First-principles data

r2SCAN meta-GGA gives Li3Ta4S8 in P-3m1 a conventional cell volume of 249.0 Å³, a number of formula units Z of 1 and a volume per atom of 16.60 Å³. r2SCAN meta-GGA gives TlAl3Te5 in P21 a unit-cell volume of 625.7 Å³, a number of formula units Z of 2 and a volume per atom of 34.76 Å³. r2SCAN meta-GGA predicts that Ca2Pt8P in Amm2 has a volume of the conventional unit cell (22 atoms) of 396.0 Å³ and a volume per atom of 18.00 Å³. PBEsol+D3(BJ) predicts that SrAgTeCl in P4/nmm has a unit-cell volume (Z = 2) of 192.5 Å³. DFT (PBEsol) predicts that hexagonal lithium peroxide has a conventional cell volume of 63.93 Å³ and a number of atoms in the cell of 8. r2SCAN+rVV10 gives Hf3Ir in I-42m a volume of the unit cell (32 atoms) of 635.5 Å³. DFT (PBEsol) predicts that MgZnCd4Te6 in Cm has a cell volume (24 atoms) of 790.6 Å³ and a volume per atom of 32.94 Å³. r2SCAN meta-GGA gives Mg3Mn2N4 in Cmcm a volume of the conventional unit cell of 378.0 Å³ and a number of atoms in the cell of 36. r2SCAN+U gives vanadium monoxide in R3m a cell volume V (hexagonal axes) of 490.1 Å³ and a number of formula units Z of 24. GFN1-xTB (tight binding) gives Ga4P2AsSb in I-4 a unit cell volume of 388.0 Å³ and a number of atoms in the cell of 16. Stillinger-Weber (force field) predicts that Cd3Hg2STe4 in R3m has a cell volume V (hexagonal axes) of 957.2 Å³, a number of formula units Z of 3 and a volume per atom of 31.91 Å³. WC gives zinc-blende AlP in F-43m a unit-cell volume (Z = 4) of 163.7 Å³. r2SCAN meta-GGA gives In3Se in R-3m a unit cell volume (hexagonal axes, 12 atoms) of 321.2 Å³ and a volume per atom of 26.77 Å³. r2SCAN+rVV10 gives Rb4Mg3Cl10 in I4/mmm a volume of the unit cell (Z = 2) of 883.0 Å³ and a volume per atom of 25.97 Å³. SCAN+rVV10 gives BaZnOTe in P63mc a cell volume V (Z = 2) of 203.6 Å³ and a volume per atom of 25.45 Å³. r2SCAN meta-GGA gives NaBaScWO6 in F-43m a cell volume V of 523.4 Å³ and a number of formula units Z of 4. r2SCAN+D4 gives HgTeF6 in R3 a unit cell volume (hexagonal axes) of 352.3 Å³, a number of atoms in the cell of 24 and a volume per atom of 14.68 Å³. DFT (PBE) predicts that Bi2CdS4 in I-42d has a volume of the unit cell of 757.9 Å³ and a number of atoms in the cell of 28. rev-vdW-DF2 gives MgPbO2 in P4mm a unit cell volume (12 atoms) of 215.6 Å³ and a volume per atom of 17.97 Å³. r2SCAN meta-GGA predicts that Y2AuSi in Amm2 has a unit cell volume (Z = 2) of 187.0 Å³. PET-OMat-S (machine-learned potential) predicts that TiTa3Nb2C3 in P3m1 has a unit cell volume of 125.5 Å³, a number of formula units Z of 1 and a volume per atom of 13.95 Å³. MACE-MPA-0 (a learned potential that was trained on PBE), at its own relaxed structure and not DFT's gives rock-salt scandium nitride a cell volume (8 atoms) of 92.08 Å³ and a volume per atom of 11.51 Å³. r2SCAN meta-GGA gives copper iron selenide in I-42d a cell volume V (Z = 4) of 337.8 Å³. r2SCAN+D3(BJ) predicts that SnNBr in R-3m has a conventional cell volume (hexagonal axes) of 338.9 Å³ and a number of formula units Z of 6.